Computed values

| compound | symmetry | method | result |
|---|---|---|---|
| In$_6$Ga$_6$P$_9$Sb$_2$As | Pm | GGA-PBEsol | volume of the conventional unit cell 579.5 Å³; number of atoms in the cell 24 |
| Ga$_6$PNAs$_3$Sb | Cm | MACE-MPA-0 (machine-learned potential) | unit cell volume 523.3 Å³; number of atoms in the cell 24 |
| ZrTaGaC | P-6m2 | r²SCAN | cell volume 248.8 Å³; number of formula units Z 4 |
| sodium bismuth sulfide (NaBiS$_2$) | P$\bar{6}$m2 | GGA-PBEsol | unit cell volume (Z = 1) 116.8 Å³ |
| YNiSn | Pnma | r²SCAN | unit cell volume (12 atoms) 243.0 Å³; volume per atom 20.25 Å³ |
| lanthanum lutetium aluminum oxide (LaLuAl$_2$O$_6$) | I$\bar{4}$2m | r²SCAN | volume of the conventional unit cell 207.9 Å³; number of atoms in the cell 20 |
| B2 PbS | - | r²SCAN | volume of the conventional unit cell 48.24 Å³; number of atoms in the cell 2 |
| Sc-Ga compound ScGa$_3$ | Fm$\bar{3}$m | SevenNet-0 (machine-learned potential) | conventional cell volume (Z = 4) 291.7 Å³; volume per atom 18.23 Å³ |
| aluminum arsenide (AlAs) | Pa$\bar{3}$ | AM05 | unit-cell volume (16 atoms) 340.7 Å³ |
| FeCrO$_3$(PO$_4$) | P1 | r2SCANh | unit cell volume 123.8 Å³; number of atoms in the cell 10; volume per atom 12.38 Å³ |
| cesium lithium indium chloride (Cs$_2$LiInCl$_6$) | Fm$\bar{3}$m | HSE | cell volume V (Z = 4) 1125 Å³ |
| C18H10Cl2N2O4 | P21/c | rVV10 | unit cell volume (Z = 2) 728.7 Å³ |